{"formula": "tetragonal InAgGeS4", "sg": "I-4, #82", "xc": "HSE06", "calculated least direct gap [eV]": 2.63}
{"formula": "SnO", "sg": "Pmn21", "case": "at 600 K", "xc": "r2SCAN+rVV10", "frequency below which heat is carried (50%) [cm-1]": 36, "frequency below which heat is carried (90%) [cm-1]": 96}
{"formula": "trigonal Mg2CaS3", "sg": "P-3m1, #164", "xc": "MACE-MPA-0+D3(BJ) (machine-learned potential)", "volume [Å³ per atom]": 18.7}
{"formula": "triclinic Ag2Mn3P4O14", "sg": "P-1, #2", "xc": "r2SCAN+U", "electron mass (at 17° from b) [m_e]": 0.59, "electron mass (at 18° from the normal to the bc plane) [m_e]": 0.63, "electron mass (normal to the ab plane) [m_e]": 6.7}
{"formula": "orthorhombic BiCdNa", "sg": "Pnma, #62", "xc": "r2SCAN+rVV10", "shear modulus [GPa]": 13, "Young's modulus [GPa]": 34}
{"formula": "orthorhombic Y6O", "sg": "Pnma, #62", "xc": "r2SCAN", "bulk modulus [GPa]": 52}
{"formula": "La12Mn3Al4Se28", "sg": "P1", "xc": "r2SCAN+rVV10 shifted to the HSE06 gap", "calculated onset above band gap [eV]": 0.07, "onset of direct absorption at 10 per μm [eV]": 2.91, "direct absorption at 589 nm [per μm]": 4.2, "efficiency of an ideal solar cell 0.5 μm thick by direct absorption [%]": 19.7}
{"formula": "tetragonal Sr3GeO5", "sg": "P4/ncc, #130", "case": "(102) facet", "xc": "r2SCAN", "surface energy [J/m²]": 0.94}
{"formula": "Y2S3", "sg": "Pnma", "case": "P on S's site, site 4c at 0.12 0.25 0.94", "xc": "r2SCAN with HSE06 band edges", "remark": "further charges may be stable", "transition level above valence band (+3/+1) [eV]": 0.50, "transition level below conduction band (+3/+1) [eV]": 0.95, "transition level above valence band (+1/-1) [eV]": 1.19, "transition level below conduction band (+1/-1) [eV]": 0.26}
{"formula": "AgCd2GaSe2S2", "sg": "Pm", "xc": "r2SCAN+rVV10", "states at the Fermi level per eV per atom of its element (Ag 4d)": 0.081, "states at the Fermi level per eV per atom of its element (Cd 4d)": 0.002, "states at the Fermi level per eV per atom of its element (Ga 4s)": 0.015, "states at the Fermi level per eV per atom of its element (Ga 4p)": 0.008, "states at the Fermi level per eV per atom of its element (Se 4p)": 0.023, "states at the Fermi level per eV per atom of its element (S 3p)": 0.087}
{"formula": "BiHgSe", "sg": "P-3m1", "xc": "r2SCAN+rVV10", "formation energy [eV per atom]": -0.06}
{"formula": "In5GaP2Bi4", "sg": "C2", "xc": "r2SCAN", "formation energy [eV per atom]": -0.12}
{"formula": "monoclinic FeTe2", "sg": "C2/m, #12", "xc": "r2SCAN", "net magnetic moment [μB per atom]": 0.00}
{"formula": "cubic Cu4Tm2Rb3Br13", "sg": "Pn-3, #201", "xc": "r2SCAN+rVV10", "electron density of states mass [m_e]": 0.39, "effective density of conduction states at 300 K [per cm³]": 6.1e+18, "distance to the next conduction band [eV]": 0.28, "hole mass [m_e]": 12, "hole density of states mass [m_e]": 12, "effective density of valence states at 300 K [per cm³]": 1.1e+21}
{"formula": "monoclinic WScN3", "sg": "Pm, #6", "xc": "rev-vdW-DF2", "calculated band gap [eV]": 0.69}
{"formula": "La2H2ICl3", "sg": "P3m1", "xc": "r2SCAN+rVV10", "electron mass (in the ab plane) [m_e]": 3.2}